Computed values

DFT-PBEsol gives BaPbF$_4$ [P4/mmm] a unit cell volume of 108.6 Å³ and a number of formula units Z of 1.
AM05 predicts that LuAu2 [I4/mmm] has a unit cell volume of 115.7 Å³ and a number of atoms in the cell of 6.
vdW-DF3-opt1 predicts that IrPt$_2$Al$_2$ [P$\bar{3}$m1] has a cell volume V (Z = 1) of 76.17 Å³.
SG4 gives K$_2$ScF$_5$ [P4/mmm] a unit cell volume of 154.0 Å³ and a number of formula units Z of 1.
r2SCAN+rVV10 gives Ag$_3$ZrTe$_4$ [P$\bar{4}$3m] a cell volume of 253.3 Å³ and a number of atoms in the cell of 8.
MACE-MPA-0 (machine-learned potential) gives Ta$_2$WAl$_9$ [Fmmm] a unit cell volume (Z = 4) of 718.0 Å³.
DFT-HSE06 gives Ru₃IrNiAl₅ [P4mm, #99] a unit cell volume (Z = 1) of 129.1 Å³.
DFT-r2SCAN predicts that Ce$_2$CoGe$_6$ [Amm2] has a unit cell volume (18 atoms) of 362.0 Å³.
DFT-r2SCAN gives Ba$_5$Sr$_3$Ca$_2$Zn$_2$ [Imm2] a cell volume of 1160 Å³ and a number of atoms in the cell of 24.
DFT-HSE06 predicts that K$_2$ThCu$_2$S$_4$ [C2/m] has a unit cell volume (Z = 2) of 422.0 Å³.
r2SCAN+rVV10 predicts that Cu$_3$TaTe$_3$Se [R3m] has a cell volume (hexagonal axes, Z = 3) of 596.2 Å³ and a volume per atom of 24.84 Å³.
MACE-MPA-0 (machine-learned potential) predicts that Pb$_4$As$_2$O [I4/mmm] has a unit-cell volume of 370.5 Å³ and a number of formula units Z of 2.
MACE-MPA-0 (machine-learned potential) gives Mg5S3Se2 [R3m] a conventional cell volume (hexagonal axes) of 744.5 Å³ and a number of formula units Z of 3.
r2SCAN+U gives Ba$_2$Co$_2$O$_5$ [P$\bar{1}$] a volume of the unit cell (Z = 4) of 537.8 Å³.
r2SCAN+U+rVV10 gives Fe$_2$H$_2$Br$_7$ [P1] a cell volume V (11 atoms) of 299.0 Å³ and a volume per atom of 27.18 Å³.
WC gives Hg$_3$Zn$_3$S$_4$Se$_2$ [P3m1] a unit cell volume of 280.8 Å³, a number of formula units Z of 1 and a volume per atom of 23.40 Å³.